[r2SCAN+rVV10] AgPbSF (P4/nmm): conventional cell volume = 149.0 Å³, number of formula units Z = 2
[vdW-DF-cx] orthorhombic EuF3: conventional cell volume = 203.5 Å³, number of atoms in the cell = 16
[PBEsol] UMoN4 (P4/mmm): conventional cell volume = 64.20 Å³, number of formula units Z = 1
[r2SCAN] GdPt2InSi (P4/nmm): conventional cell volume (10 atoms) = 192.8 Å³, volume per atom = 19.28 Å³